{"compound": "GeRh2SiSr", "space_group": "P4/nmm, No. 129", "method": "DFT-PBEsol", "unit cell volume (Z = 2) [Å³]": 177.2, "volume per atom [Å³]": 17.72}
{"compound": "Al5CuFe2", "space_group": "Pnnm, No. 58", "method": "DFT-r2SCAN", "volume of the unit cell (16 atoms) [Å³]": 241.1}
{"compound": "jeppeite (potassium hexatitanate)", "space_group": "C2/m, No. 12", "method": "revPBE+D3", "unit cell volume [Å³]": 535.5, "number of formula units Z": 2}
{"compound": "dihafnium silicide", "space_group": "I4/mcm, No. 140", "method": "PET-MAD-S 1.6 (machine-learned potential)", "unit cell volume (Z = 4) [Å³]": 223.1}
{"compound": "In3LaO6", "space_group": "Pmc2_1, No. 26", "method": "DFT-r2SCAN", "volume of the unit cell (20 atoms) [Å³]": 266.4, "volume per atom [Å³]": 13.32}
{"compound": "CaMg2Ga2", "space_group": "I4/mmm", "method": "DFT-r2SCAN", "unit cell volume (Z = 2) [Å³]": 225.2}
{"compound": "CoRh5Sc4Sn4", "space_group": "Pm, No. 6", "method": "DFT-r2SCAN", "volume of the unit cell [Å³]": 250.1, "number of atoms in the cell": 14}
{"compound": "C3GeSi6", "space_group": "Cm, No. 8", "method": "GFN1-xTB (tight binding)", "unit cell volume (Z = 2) [Å³]": 308.3}
{"compound": "LaS4Sc3", "space_group": "Pm-3m, No. 221", "method": "MACE-MPA-0 (machine-learned potential)", "volume of the unit cell (Z = 1) [Å³]": 162.1}
{"compound": "cadmium metaarsenate", "space_group": "P-31m, No. 162", "method": "DFT-r2SCAN", "conventional cell volume [Å³]": 99.72, "number of atoms in the cell": 9, "volume per atom [Å³]": 11.08}
{"compound": "orthorhombic cesium lead bromide", "method": "revPBE", "volume of the unit cell [Å³]": 890.0, "number of atoms in the cell": 20}
{"compound": "Si3Sn", "space_group": "P3m1, No. 156", "method": "DFT-r2SCAN", "unit cell volume [Å³]": 281.4, "number of formula units Z": 3, "volume per atom [Å³]": 23.45}
{"compound": "HfNbTe6Zr", "space_group": "Cm, No. 8", "method": "r2SCAN+rVV10", "cell volume [Å³]": 529.7, "number of formula units Z": 2}
{"compound": "zincblende cadmium telluride", "space_group": "F-43m, No. 216", "method": "DFT-PBEsol", "volume of the conventional unit cell (8 atoms) [Å³]": 273.7}
{"compound": "Ga5AlN6", "space_group": "Cm", "method": "PET-MAD-S 1.6 (machine-learned potential)", "unit-cell volume (Z = 2) [Å³]": 269.0, "volume per atom [Å³]": 11.21}
{"compound": "rhombohedral LaAlO3", "space_group": "R-3c", "method": "r2SCAN+D3(BJ)", "unit cell volume (hexagonal axes, Z = 6) [Å³]": 323.9}
{"compound": "HgSSeZn", "space_group": "R3m, No. 160", "method": "Stillinger-Weber (force field)", "volume of the unit cell (hexagonal axes, 12 atoms) [Å³]": 288.1}
{"compound": "Co9ThZr2", "space_group": "R-3m, No. 166", "method": "DFT-r2SCAN", "cell volume (hexagonal axes) [Å³]": 503.6, "number of formula units Z": 3}
{"compound": "Fe2K2O9PV", "space_group": "C2/m, No. 12", "method": "r2SCAN+U", "volume of the conventional unit cell [Å³]": 878.4, "number of atoms in the cell": 60, "volume per atom [Å³]": 14.64}
{"compound": "AsSbSn3", "space_group": "R-3m, No. 166", "method": "r2SCAN+rVV10", "cell volume (hexagonal axes, Z = 12) [Å³]": 1748}
{"compound": "GeSe5Sn4", "space_group": "R-3m, No. 166", "method": "GAM", "unit cell volume (hexagonal axes, 30 atoms) [Å³]": 880.9}
{"compound": "tetragonal copper(I) iodide", "method": "DFT (LDA)", "volume of the conventional unit cell (4 atoms) [Å³]": 97.87, "volume per atom [Å³]": 24.47}
{"compound": "Ga8Rh3Y3", "space_group": "Immm, No. 71", "method": "DFT-r2SCAN", "cell volume (Z = 2) [Å³]": 499.0, "volume per atom [Å³]": 17.82}
{"compound": "As5Ca4NiPd4", "space_group": "Cmcm, No. 63", "method": "DFT-PBE", "cell volume V (Z = 4) [Å³]": 1141}
{"compound": "CoFeGe2Sc", "space_group": "I-4m2, No. 119", "method": "SevenNet-l3i5 (machine-learned potential)", "cell volume V (Z = 2) [Å³]": 149.2, "volume per atom [Å³]": 14.92}
{"compound": "C2La2N", "space_group": "C2/m, No. 12", "method": "DFT-r2SCAN", "cell volume [Å³]": 177.6, "number of formula units Z": 2}
{"compound": "Ra2SrHf2O7", "space_group": "I4/mmm", "method": "HISS+SOC", "conventional cell volume (Z = 2) [Å³]": 380.6}
{"compound": "GeNi3S5", "space_group": "P-1, No. 2", "method": "r2SCAN+rVV10", "unit cell volume (72 atoms) [Å³]": 1165}
{"compound": "SiGe3O8", "space_group": "Immm", "method": "PET-OMat-S (machine-learned potential)", "unit cell volume [Å³]": 223.7, "number of formula units Z": 2}
{"compound": "ThMoPd6", "space_group": "P63/mmc", "method": "DFT-r2SCAN", "volume of the unit cell [Å³]": 268.8, "number of formula units Z": 2}
{"compound": "BiIrO4", "space_group": "C2/c, No. 15", "method": "BEEF-vdW", "unit cell volume [Å³]": 310.2, "number of formula units Z": 4, "volume per atom [Å³]": 12.92}
{"compound": "GeSi", "space_group": "I-4m2, No. 119", "method": "DFT-r2SCAN", "volume of the conventional unit cell [Å³]": 67.57, "number of formula units Z": 2, "volume per atom [Å³]": 16.89}